{"compound": "Ba2NiO5Zn", "space_group": "Pmc21", "system": "neutral V_{O}", "method": "r²SCAN+U", "vacancy-induced change in total magnetic moment [μB]": 0.00}
{"compound": "Be3Se4Zn", "space_group": "P-43m", "system": "Zn_{Se}", "method": "r²SCAN with HSE06 band edges", "(1+/2+) CTL above the VBM [eV]": 1.36, "(1+/2+) CTL below the CBM [eV]": 2.20, "(0/1+) CTL above the VBM [eV]": 2.08, "(0/1+) CTL below the CBM [eV]": 1.48, "(1-/0) CTL above the VBM [eV]": 2.36, "(1-/0) CTL below the CBM [eV]": 1.20}